Calculated properties

Crystal, Functional, Remark, Result
amorphous Al46Si29B14Ca11 oxide, r²SCAN with HSE06's shift, a learned potential made the glass, theoretical band gap energy by the Tauc method 6.482 eV; n(633 nm) 1.566
amorphous Hf54La46 oxynitride with 15% N, r²SCAN with HSE06's shift, a learned potential made the glass, theoretical band gap energy by the Tauc method 4.106 eV; n(633 nm) 2.169
amorphous (Al2O3)0.361(GeO2)0.49(SrO)0.15, r²SCAN with HSE06's shift, a learned potential made the glass, theoretical band gap energy by the Tauc method 4.605 eV; n(633 nm) 1.709
amorphous (HfO2)0.72(MgO)0.21(SiO2)0.07, r²SCAN with HSE06's shift, a learned potential made the glass, theoretical band gap energy by the Tauc method 5.656 eV; n(633 nm) 1.992
amorphous Ge41Se59 (at.%), r²SCAN with HSE06's shift, "a learned potential made the glass; this method failed a lab check: Tauc gap, between like materials", theoretical band gap energy by the Tauc method 1.258 eV
amorphous Si78Ca22 oxynitride with 65% N, r²SCAN with HSE06's shift, a learned potential made the glass, theoretical band gap energy by the Tauc method 4.717 eV; n(633 nm) 1.890
amorphous Ta57La43 oxide, r²SCAN with HSE06's shift, a learned potential made the glass, theoretical band gap energy by the Tauc method 5.023 eV; n(633 nm) 2.053
amorphous (HfO2)0.66(BaO)0.23(ZrO2)0.11, r²SCAN with HSE06's shift, a learned potential made the glass, theoretical band gap energy by the Tauc method 5.377 eV; n(633 nm) 1.987
amorphous B46Si26P18Al10 oxide, r²SCAN with HSE06's shift, a learned potential made the glass, theoretical band gap energy by the Tauc method 7.626 eV; n(633 nm) 1.497
amorphous Si38Te57Se5 (at.%), r²SCAN with HSE06's shift, "a learned potential made the glass; this method failed a lab check: Tauc gap, between like materials", theoretical band gap energy by the Tauc method 1.17 eV
amorphous As31Ge27S27Se15, r²SCAN with HSE06's shift, "a learned potential made the glass; this method failed a lab check: Tauc gap, between like materials", theoretical band gap energy by the Tauc method 1.211 eV
amorphous (SiO2)0.64(ZnO)0.24(TiO2)0.12, r²SCAN with HSE06's shift, a learned potential made the glass, theoretical band gap energy by the Tauc method 4.786 eV; n(633 nm) 1.633
amorphous Hf0.75Si0.25O0.898N0.735, r²SCAN with HSE06's shift, a learned potential made the glass, theoretical band gap energy by the Tauc method 3.579 eV; n(633 nm) 2.277
amorphous (SiO2)0.736(TiO2)0.165(Al2O3)0.055(P2O5)0.044, r²SCAN with HSE06's shift, a learned potential made the glass, theoretical band gap energy by the Tauc method 4.716 eV; n(633 nm) 1.583
amorphous (Ta2O5)0.258(ZrO2)0.44(TiO2)0.302, r²SCAN with HSE06's shift, a learned potential made the glass, theoretical band gap energy by the Tauc method 4.313 eV; n(633 nm) 2.210
amorphous (TiO2)0.634(Bi2O3)0.242(SiO2)0.124, r²SCAN with HSE06's shift, a learned potential made the glass, theoretical band gap energy by the Tauc method 3.825 eV; n(633 nm) 2.316
amorphous Ta57Ti30Al8La5 oxide, r²SCAN with HSE06's shift, a learned potential made the glass, theoretical band gap energy by the Tauc method 4.323 eV; n(633 nm) 2.150
amorphous Ge12Sb19Te28Se41 (at.%), r²SCAN with HSE06's shift, "a learned potential made the glass; this method failed a lab check: Tauc gap, between like materials", theoretical band gap energy by the Tauc method 1.12 eV
amorphous Ge31Sb11Te58 (at.%), r²SCAN with HSE06's shift, "a learned potential made the glass; this method failed a lab check: Tauc gap, between like materials", theoretical band gap energy by the Tauc method 0.477 eV
amorphous Hf0.45Mg0.39Zr0.16O1.447N0.109, r²SCAN with HSE06's shift, a learned potential made the glass, theoretical band gap energy by the Tauc method 4.555 eV; n(633 nm) 2.016
amorphous (SiO2)0.606(B2O3)0.187(Al2O3)0.103(GeO2)0.103, r²SCAN with HSE06's shift, a learned potential made the glass, theoretical band gap energy by the Tauc method 6.182 eV; n(633 nm) 1.493
amorphous (ZrO2)0.864(Y2O3)0.091(La2O3)0.045, r²SCAN with HSE06's shift, a learned potential made the glass, theoretical band gap energy by the Tauc method 5.157 eV; n(633 nm) 2.136
amorphous P13Te76Se11 (at.%), r²SCAN with HSE06's shift, "a learned potential made the glass; this method failed a lab check: Tauc gap, between like materials", theoretical band gap energy by the Tauc method 0.297 eV
amorphous Si87Zr13 oxynitride with 44% N, r²SCAN with HSE06's shift, a learned potential made the glass, theoretical band gap energy by the Tauc method 3.804 eV; n(633 nm) 1.830